Computed values

Q: What does PBEsol give for tetragonal Ca2 Nb1 O6 Sc1 (P4/mmm)?
A: The unit cell volume is 127.2 Å³ and the number of formula units Z is 1.